Cu₂PtAl₃ (P4/mmm) / EAM (force field) (remark: doubtful: it relaxed to a cell whose proportions differ from the given one's by over 8%) / lowest optical phonon at the zone centre (negative if imaginary) 82.01 cm⁻¹
Sc₃Ti₃Ru₂Al₄ (I4/mmm), strained +6.75% in shear between [100] and [001] / DFT (PBEsol) / lowest optical phonon at the zone centre (negative if imaginary) 119.1 cm⁻¹
tetragonal zircon BiVO₄, +0.8% equibiaxial strain in (001) / DFT (PBEsol) / lowest optical phonon at the zone centre (negative if imaginary) 70.14 cm⁻¹ / mean electronic relative permittivity 5.724 / long-wavelength refractive index (mean over directions) 2.393 / birefringence (extraordinary less ordinary index) 0.368; vs measured: unstrained BiVO4 (phase not stated): refractive index = 2.45 (at 670 nm, mean index)
PtCu₂Al (P4/mmm) / EAM (force field) (remark: doubtful: it relaxed to a cell whose proportions differ from the given one's by over 8%) / lowest optical phonon at the zone centre (negative if imaginary) 122.4 cm⁻¹
NiPSe₃ (C2/m), +1.2% equibiaxial strain in (001) / r²SCAN+rVV10 (remark: not the ground state) / lowest optical phonon at the zone centre (negative if imaginary) 78.16 cm⁻¹
PtSeSO₈ (Cm), (010) in-plane biaxial strain of +1.6%, no out-of-plane cell relaxation / r²SCAN+D3(BJ) / lowest optical phonon at the zone centre (negative if imaginary) 66.50 cm⁻¹
YSbSe₄ (P-1), external pressure of 0.5 GPa / rVV10 / lowest optical phonon at the zone centre (negative if imaginary) 40.23 cm⁻¹
BaTiF₆ (R-3m) / r²SCAN+D3(BJ) / lowest optical phonon at the zone centre (negative if imaginary) -44.66 cm⁻¹ / mean electronic relative permittivity 2.545 / long-wavelength refractive index (mean over directions) 1.595 / birefringence (extraordinary less ordinary index) 0.042
Ge (P21/m) / DFT (PBEsol) / lowest optical phonon at the zone centre (negative if imaginary) 42.67 cm⁻¹ / mean lattice thermal conductivity at 300 K 16.48 W/(m K) / mean lattice thermal conductivity at 300 K with a single isotope of each element 17.49 W/(m K); vs measured: Ge (cubic, Fd-3m): thermal conductivity = 0.586 W/(cm K) (300 K)
GaAlNAs (R3m) / PET-OMAD-S (machine-learned potential) / lowest optical phonon at the zone centre (negative if imaginary) 57.47 cm⁻¹
TaNi (P4/nmm), -0.75% biaxial strain in the (001) plane / EAM (force field) / lowest optical phonon at the zone centre (negative if imaginary) 108.6 cm⁻¹
Cr₄PdGaS₈ (F-43m) / DFT (PBEsol) / lowest optical phonon at the zone centre (negative if imaginary) 96.72 cm⁻¹
TiAuGa₂ (P4/mmm), cell parameters taken from TiAuAl₂ / BLYP / lowest optical phonon at the zone centre (negative if imaginary) 69.78 cm⁻¹
Cd5S3Te2 (I-4m2) / Stillinger-Weber (force field) / lowest optical phonon at the zone centre (negative if imaginary) 51.11 cm⁻¹
RbLiZnF6 (P312), +1.5% uniaxial strain along [0001], other dimensions held / DFT (PBEsol) / lowest optical phonon at the zone centre (negative if imaginary) 63.44 cm⁻¹
Li₂Zn₂PSb (R3m) / SevenNet-0 (machine-learned potential) / lowest optical phonon at the zone centre (negative if imaginary) 60.58 cm⁻¹
NaAsF₆ (R-3) / PET-OMAD-S+D3(BJ) (machine-learned potential) / lowest optical phonon at the zone centre (negative if imaginary) 78.92 cm⁻¹
fluorite-type PtAl₂ (Fm-3m) / rev-vdW-DF2 / lowest optical phonon at the zone centre (negative if imaginary) 231.0 cm⁻¹
Sc₂AlSi₂ (Immm) / MACE-MPA-0 (machine-learned potential) / lowest optical phonon at the zone centre (negative if imaginary) 143.8 cm⁻¹
GaAl₂As₃ (P3m1), -2% equibiaxial strain in (10-10) / r2SCAN meta-GGA / lowest optical phonon at the zone centre (negative if imaginary) 56.67 cm⁻¹ / mean lattice thermal conductivity at 300 K 48.60 W/(m K) / lattice thermal conductivity across the c axis at 300 K 53.90 W/(m K) / lattice thermal conductivity along the c axis at 300 K 38.01 W/(m K) / mean lattice thermal conductivity at 300 K with a single isotope of each element 49.14 W/(m K)
Y₃Sc₃C₂ (C2/m), ordered C2/m structure with 61% unlike-atom pairs / DFT (PBEsol) / lowest optical phonon at the zone centre (negative if imaginary) 77.78 cm⁻¹
VNi2Ag (P4/mmm), on the lattice of VPd2Ag / r2SCAN meta-GGA / lowest optical phonon at the zone centre (negative if imaginary) 51.84 cm⁻¹
VCu₃ (Pm-3m) / optB88-vdW / lowest optical phonon at the zone centre (negative if imaginary) 145.6 cm⁻¹
hexagonal GaP, -0.75% equibiaxial strain in (10-10) / r2SCAN meta-GGA / lowest optical phonon at the zone centre (negative if imaginary) 79.88 cm⁻¹ / mean electronic relative permittivity 9.148 / long-wavelength refractive index (mean over directions) 3.025; vs measured: unstrained GaP (F-43m): refractive index = 3.32; unstrained GaP (zincblende, F-43m): electronic permittivity = 9.11 (300 K, derived from refractive index data)